Within r²SCAN, AlMo4S8 (R3m) is found to have a volume of the unit cell (hexagonal axes) of 702.8 Å³ and a number of formula units Z of 3.

AlSiP (P3m1) was studied in PET-MAD-S 1.6 (machine-learned potential), where its unit cell volume (6 atoms) equals 123.3 Å³.

strontium orthoplumbate (Sr2PbO4) (Pbam) was studied in r²SCAN, where its unit-cell volume (14 atoms) equals 220.8 Å³.

La4GdO7 (Cm) was studied in r²SCAN, where its cell volume V (Z = 4) equals 800.2 Å³.